Compound	Symmetry	Method	Remark	Result
P63/mmc Ti2GaN(10-10) on F-43m TiPtSn(110)	-	r²SCAN+rVV10 with HSE06 band edges	this method failed a lab check: a barrier's change between two metals on one substrate	electron Schottky barrier 0.79 eV; hole Schottky barrier 0.42 eV
HoMoO4F	P21/c	r²SCAN	4f levels left out	band gap pressure coefficient 5.0 meV/GPa; calculated derivative of the band gap with respect to ln V -0.48 eV; calculated direct-gap volume deformation potential aV -0.44 eV; bulk modulus (K) 95.7 GPa
Hf2RhIr	Cmcm	r²SCAN	-	elastic modulus c11 258 GPa; elastic modulus c12 140 GPa; elastic modulus c13 192 GPa; elastic modulus c22 288 GPa; elastic modulus c23 156 GPa; elastic modulus c33 286 GPa
La2CuTiO6	P21/c	r²SCAN+U	-	electron occupation of the 5d subshell per lanthanum atom 1.1; La 5d-band center vs. VBM (occupied states) -3.08 eV; electron occupation of the 4f subshell per lanthanum atom 0.2; La 4f-band center vs. VBM (occupied states) -2.07 eV; electron occupation of the 3d subshell per copper atom 9.2; Cu 3d-band center vs. VBM (occupied states) -3.63 eV
LiZr3Ir4	I4/mmm	r²SCAN	-	interband contribution to ε2 at 0.5 eV 35; interband contribution to ε2 at 0.75 eV 34; interband contribution to ε2 at 1 eV 31; interband contribution to ε2 at 1.25 eV 32; interband contribution to ε2 at 1.5 eV 32; interband contribution to ε2 at 2 eV 19
YMnAl5	P4/mmm	r²SCAN	With all its spins parallel, the crystal lies 35 meV per spin above this order in r2SCAN, which is far less than in the model. So its spins don't follow the model, and none of these values can be relied on	critical temperature for antiferromagnetic order 386 K; MFA critical temperature Tc 525 K; magnon energy bandwidth 199 meV
Cs3LaP2S8	P21	r²SCAN+rVV10	-	calculated energy gap 2.4 eV
K2Cu2IrO6	R-3m	r²SCAN	-	Fermi-level DOS including spin-orbit effects 0.51 per eV per atom; cohesive energy with SOC 4.02 eV/atom